Calculated properties

Calculations on NaNpO₄ (space group No. 65) with r²SCAN shifted to the HSE06 gap + spin-orbit coupling yield a calculated excess of the optical onset over the energy gap of 0.07 eV, a photon energy at which the direct absorption coefficient reaches 10 μm⁻¹ of 2.97 eV, an α at 589 nm (direct transitions only) of 0.00 per μm and an ideal solar conversion efficiency of a 0.5 micron thick PV cell without phonon-assisted absorption of 11.9 %.

With r²SCAN+rVV10 shifted to the HSE06 gap, we obtain for Br₂Cl₆OsTl₃ (space group No. 12) a calculated excess of the optical onset over the energy gap of 0.14 eV, a photon energy at which the direct absorption coefficient reaches 10 μm⁻¹ of 0.91 eV, an α at 589 nm (direct transitions only) of 6.6 per μm and an ideal solar conversion efficiency of a 0.5 micron thick PV cell without phonon-assisted absorption of 20.7 %.